First-principles data

Holes in Pr$_{2}$Ti$_{2}$O$_{5}$S$_{2}$ (space group No. 139) was studied in HSE06, where its Seebeck coefficient α for a doping density of 1e+18/cm³ at 900 K equals 687 μV K⁻¹, its Seebeck coefficient α for a doping density of 1e+19/cm³ at 900 K equals 489 μV K⁻¹, its Seebeck coefficient α for a doping density of 1e+20/cm³ at 900 K equals 294 μV K⁻¹ and its Seebeck coefficient α for a doping density of 1e+21/cm³ at 900 K equals 134 μV K⁻¹.
In experiments on Bi2CuO4 (phase not stated), the band gap is 1.5 eV (photocathode material). Bi$_{2}$CuO$_{4}$ (copper bismuthate) (space group No. 108) was studied in HSE06, where its theoretical smallest direct band-gap energy E$_{g}$,dir equals 3.35 eV and its theoretical E$_{g}$^SOC equals 3.21 eV.
Within r²SCAN, Sr$_{2}$Ag$_{2}$RuO$_{6}$ (space group No. 12) is found to have a silver 4d density of states at the Fermi energy per eV per silver atom of 0.15, a strontium 4d density of states at the Fermi energy per eV per strontium atom of 0.082, a ruthenium 4d density of states at the Fermi energy per eV per ruthenium atom of 1.83 and an oxygen 2p density of states at the Fermi energy per eV per oxygen atom of 0.42.
Within r²SCAN, La2Pt4CuGe3 (space group P-4m2) is found to have a bare plasma frequency ω$_{pl}$ of 4.14 eV, a √⟨v_F²⟩ of 5.62 ×10⁵ m/s, a product of resistivity and mean free path of 16.8 ×10⁻¹⁶ Ω m², an ω$_{p}$,min of 2.63 eV, a plasma frequency along the direction where it is highest of 4.71 eV and a product of bulk resistivity and mean free path (ρ$_{0λ}$) along the optimal axis of 12.7 ×10⁻¹⁶ Ω m².
Within DD-RSH-CAM, the oxygen self-interstitial (O$_\text{i}$) in rhombohedral C3S (space group No. 160) (remark: further charges may be stable; The perfect crystal gains by a distortion that a defect or a carrier set off in another calculation, so it is probably unstable at 0 K, and these numbers are for the undistorted form) is found to have a (0/−2) CTL above the VBM of 3.64 eV and a (0/−2) CTL below the CBM of 3.02 eV.
Within HSE06, Cd$_{3}$Pb$_{4}$S$_{3}$Se$_{4}$ (space group No. 160) is found to have a theoretical bandgap energy of 1.10 eV.
Within HSE06, As on Si's site next to Sb on Si's site in diamond cubic Si (space group Fd-3m) (remark: shallow levels aren't counted) is found to have a most positive stable net charge of 2 e and a most negative stable charge state of 0 e.
Hg$_{2}$CdGa$_{2}$Sn$_{6}$I$_{14}$Br$_{2}$Cl$_{8}$ (space group No. 2) was studied in HSE06+D3, where its formation energy equals -0.72 eV atom⁻¹.
Y$_{3}$CuZn$_{2}$ (space group No. 164) was studied in r²SCAN, where its formation energy equals -0.34 eV atom⁻¹.
cadmium fluoride (110) grown on copper gallium diselenide (110) was studied in r2SCAN+rVV10, where its W$_{sep}$ equals 1.08 J m⁻², its shortest film–substrate distance equals 1.86 Å and its interfacial dipole energy equals -0.764 eV.
Within r2SCAN+D3(BJ), TiTa2WS8 (space group P2/m) is found to have a formation energy of -1.20 eV atom⁻¹.
Electrons in β-TeO2 (space group Pbca) was studied in HSE06 with spin–orbit coupling, where its (S²σ/τ)_max at T = 300 K equals 3.5 ×10¹⁰ W/(m K² s), its (S²σ/τ)_max at T = 600 K equals 9.2 ×10¹⁰ W/(m K² s) and its (S²σ/τ)_max at T = 900 K equals 15 ×10¹⁰ W/(m K² s).
amorphous Hf77Al12Ti11 oxide was studied in r2SCAN+rVV10 (remark: a learned potential made the glass), where its mean Born effective charge of aluminum equals 3.04 e, its mean Born effective charge of hafnium equals 5.01 e, its mean Born effective charge of oxygen equals -2.44 e and its mean Born effective charge of titanium equals 4.65 e.
Within r²SCAN, Mn$_{4}$FeC$_{2}$ (space group No. 5) (remark: metallic, and in good metals electrons carry most of the heat) is found to have a Pugh ratio (K/G) of 1.59, a longitudinal speed of sound of 5.86 km/s, a transverse acoustic velocity of 3.43 km/s, a Debye-averaged speed of sound of 3.80 km/s, a Debye temp. of 522 K and a minimum lattice thermal conductivity of 1.5 W/mK.
HfZr$_{3}$In$_{2}$ (space group No. 164) was studied in HSE06, where its V/N equals 22.2 Å3/atom.
Sr$_{2}$MgIn$_{3}$Al$_{4}$ (space group No. 115) was studied in r²SCAN, where its ε″ (interband, 3 eV) equals 20 and its ε″ (interband, 5 eV) equals 3.9.
A neutral O interstitial in CaAlSiN3 (space group P21) (36-atom cell, from the pure elements) was studied in r2SCAN+rVV10, where its defect formation enthalpy ΔH$_{f}$ equals -0.38 eV.
Within HSE06, SrCaSb (space group I4/mmm) is found to have a theoretical maximum gap around the Fermi energy of 0.631 eV and a theoretical E$_{LUMO}$ − E$_{HOMO}$ of 0.631 eV.
CB electrons in CdAlBiTe (space group No. 160) was studied in HSE06 with spin–orbit coupling, where its maximum power factor per unit relaxation time (PF/τ) for Seebeck magnitudes ≥ 100 μV/K at 300 K equals 0.52 ×10¹⁰ W/(m K² s), its maximum power factor per unit relaxation time (PF/τ) for Seebeck magnitudes ≥ 100 μV/K at 600 K equals 1.4 ×10¹⁰ W/(m K² s) and its maximum power factor per unit relaxation time (PF/τ) for Seebeck magnitudes ≥ 100 μV/K at 900 K equals 3.8 ×10¹⁰ W/(m K² s).
Within r²SCAN, RbPd2F5 (space group Imma) is found to have a conduction-band effective mass of 5.30 m0.
Within r2SCAN+rVV10, EuSn$_{2}$P$_{2}$ (space group No. 166) is found to have a europium electric field gradient (V$_{zz}$) of 2.70 ×10²¹ V/m², an asymmetry parameter of the electric field gradient at Eu of 0.00, a magnitude of the Eu quadrupole coupling constant of 58.9 MHz, a max. NQR freq. (Eu) of 17.7 MHz, a tin electric field gradient (V$_{zz}$) of -7.09 ×10²¹ V/m² and an asymmetry parameter of the electric field gradient at Sn of 0.00.
CsFeIrO$_{6}$ (space group No. 149) was studied in r2SCAN+U, where its bare plasma frequency ω$_{pl}$ equals 0.47 eV, its √⟨v_F²⟩ equals 0.89 ×10⁵ m/s, its product of resistivity and mean free path equals 224 ×10⁻¹⁶ Ω m², its ω$_{p}$,min equals 0.26 eV, its plasma frequency along the direction where it is highest equals 0.55 eV and its product of bulk resistivity and mean free path (ρ$_{0λ}$) along the optimal axis equals 178 ×10⁻¹⁶ Ω m².
Gd$_{3}$CuO$_{6}$ (space group No. 36) was studied in r2SCAN+U, where its bulk modulus K equals 134 GPa.
Within r2SCAN+rVV10, CaSn(H$_{2}$PO$_{2}$)$_{6}$ (space group No. 148) is found to have an energy offset between the first and second valence bands of 0.16 eV.